## F6 Fe2 Na1 (P1), start: HSE06
G0W0 from HSE06 results
HSE06+G0W0 band gap: 3.89 eV
G0W0/HSE06 lowest spin-allowed direct bandgap: 5.88 eV
spin splitting of the conduction band edge (HSE06+G0W0): 2.00 eV
energy separation between spin-up and spin-down valence band maxima from one-shot GW on HSE06: 2.29 eV